DFT results

CoFe$_4$Ga$_5$ (P4/mmm) was studied in PBEsol+DMFT, where its electronic heat capacity coefficient γ equals 53.98 mJ/(mol K²).
At$_4$Ba$_4$Te (C2/m) was studied in r2SCAN+rVV10, where its energy above hull equals 21 meV/atom, its states at Fermi level equals 0.48 per eV per atom, its unenhanced Sommerfeld coefficient equals 10.17 mJ/(mol K²), its density equals 5.98 g/cm³ and its formation energy with spin-orbit coupling equals -1.577 eV/atom.
MnSi$_2$Ti (Immm) was studied in DFT-r2SCAN, where its energy above hull equals 0.0 meV/atom, its cohesive energy equals 4.89 eV/atom, its states at Fermi level equals 0.42 per eV per atom, its unenhanced Sommerfeld coefficient equals 3.92 mJ/(mol K²) and its density equals 5.05 g/cm³.
Within PBEsol+DMFT, Al$_3$InIr$_4$Rh$_4$Zn$_4$ (P$\bar{4}$2m) is found to have an electronic heat capacity coefficient γ of 10.90 mJ/(mol K²).
CaO$_8$Ti$_4$ (P$\bar{1}$) was studied in r2SCAN+U, where its vibrational entropy (50 K) equals 10 J/(mol K), its vibrational entropy (100 K) equals 44 J/(mol K), its vibrational entropy (200 K) equals 134 J/(mol K), its vibrational entropy (298 K) equals 220 J/(mol K), its vibrational entropy (600 K) equals 413 J/(mol K) and its vibrational entropy (1000 K) equals 571 J/(mol K).
MgMnInO4 (P4122) was studied in r2SCAN+U, where its isochoric heat capacity (50 K) equals 14.0 J/(mol K), its isochoric heat capacity (100 K) equals 46.2 J/(mol K), its isochoric heat capacity (200 K) equals 104.3 J/(mol K), its isochoric heat capacity (298 K) equals 134.4 J/(mol K), its isochoric heat capacity (600 K) equals 162.4 J/(mol K) and its isochoric heat capacity (1000 K) equals 170.1 J/(mol K).
Within DFT-r2SCAN, Au$_2$InSc$_3$ (P4/mmm) is found to have an energy above hull of 17 meV/atom, a cohesive energy of 4.30 eV/atom, a states at Fermi level of 0.69 per eV per atom, an unenhanced Sommerfeld coefficient of 9.72 mJ/(mol K²), a density of 8.73 g/cm³ and a formation energy with spin-orbit coupling of -0.772 eV/atom.
hcp Ag (P63/mmc) was studied in DFT-PBEsol, where its entropy at 298.15 K equals 41.73 J/(mol K). Experiment gives Ag (Fm-3m) a standard entropy of 10.2 cal/(mol K) (298 K, heat capacity integration).
Within r2SCAN+rVV10, amorphous Si61P25Al14 oxide (remark: a learned potential made the glass; the cells have voids) is found to have a vibrational entropy at 300 K of 1.72 k_B per atom and a zero-point energy of 104 meV/atom.
Au$_2$SiSr (Cmcm) was studied in DFT-r2SCAN, where its energy above hull equals 109 meV/atom, its cohesive energy equals 3.87 eV/atom, its states at Fermi level equals 0.32 per eV per atom, its unenhanced Sommerfeld coefficient equals 3.04 mJ/(mol K²), its density equals 9.79 g/cm³ and its formation energy with spin-orbit coupling equals -0.561 eV/atom.
Within r2SCAN+rVV10, harmonic, at constant volume, CsLi2BS3 (Pnma) is found to have a harmonic heat capacity at 298 K by r2SCAN of 142.1 J/(mol K).
K2Au (I4/mcm) was studied in DFT-r2SCAN, where its energy above hull equals 37 meV/atom, its cohesive energy equals 1.91 eV/atom, its states at Fermi level equals 0.41 per eV per atom, its unenhanced Sommerfeld coefficient equals 2.94 mJ/(mol K²), its density equals 3.77 g/cm³ and its formation energy with spin-orbit coupling equals -0.174 eV/atom.
CoIn$_5$La (P4/mmm) was studied in PBEsol+DMFT, where its electronic heat capacity coefficient γ equals 7.665 mJ/(mol K²).
Within DFT-r2SCAN, B$_2$FeMn (P2$_1$/m) is found to have an energy above hull of 23 meV/atom, a cohesive energy of 5.43 eV/atom, a states at Fermi level of 0.41 per eV per atom, an unenhanced Sommerfeld coefficient of 3.84 mJ/(mol K²) and a density of 6.67 g/cm³.
Within DFT-r2SCAN, Mn$_{12}$Sc (I$\bar{4}$m2) is found to have an energy above hull of 33 meV/atom, a cohesive energy of 3.29 eV/atom, a states at Fermi level of 0.34 per eV per atom, an unenhanced Sommerfeld coefficient of 10.5 mJ/(mol K²) and a density of 5.85 g/cm³.
SrRhIrGa2 (P4/nmm) was studied in DFT-r2SCAN, where its energy above hull equals 29 meV/atom, its cohesive energy equals 4.70 eV/atom, its states at Fermi level equals 0.37 per eV per atom, its unenhanced Sommerfeld coefficient equals 4.35 mJ/(mol K²), its density equals 9.13 g/cm³ and its formation energy with spin-orbit coupling equals -0.678 eV/atom.
CaAg2In3 (Immm) was studied in DFT-r2SCAN, where its energy above hull equals 53 meV/atom, its cohesive energy equals 2.78 eV/atom, its states at Fermi level equals 0.40 per eV per atom, its unenhanced Sommerfeld coefficient equals 5.64 mJ/(mol K²) and its density equals 7.03 g/cm³.
Ag$_2$Co$_2$CuRh (C2/m) was studied in PBEsol+DMFT, where its electronic heat capacity coefficient γ equals 127.98 mJ/(mol K²).
Within PBEsol+DMFT, TaNbZn4Tl2 (P4/mmm) (1 + 1 superlattice) is found to have an electronic heat capacity coefficient γ of 5.688 mJ/(mol K²).
Within PET-OMat, harmonic, at constant volume, on a structure that the potential relaxed and DFT didn't, lanthanum orthotellurate (La2TeO6) (P2$_1$2$_1$2$_1$) is found to have a harmonic heat capacity at 298 K by a learned potential of 179.1 J/(mol K).
Within PBEsol+DMFT, Ag$_3$Bi$_6$Ni$_2$Pt (R$\bar{3}$) (-0.5% biaxial strain in the (0001) plane) is found to have an electronic heat capacity coefficient γ of 12.29 mJ/(mol K²).
In$_3$PmTb$_2$Te$_6$ (C2/m) was studied in r2SCAN+rVV10 (remark: 4f levels left out), where its energy above hull equals 25 meV/atom, its states at Fermi level equals 0.02 per eV per atom, its unenhanced Sommerfeld coefficient equals 0.6 mJ/(mol K²), its density equals 6.46 g/cm³ and its formation energy with spin-orbit coupling equals -1.132 eV/atom.
Within r2SCAN, quasi-harmonic to first order, at constant pressure, with the electrons' part, if any, behierite (tantalum borate) (TaBO4) is found to have a heat capacity at constant pressure at 300 K by r2SCAN of 89.4 J/(mol K).
MgRh$_2$Ta(100) (I4/mmm) (4.2 Å film) was studied in PBEsol+DMFT, where its electronic heat capacity coefficient γ equals 7.336 mJ/(mol K²).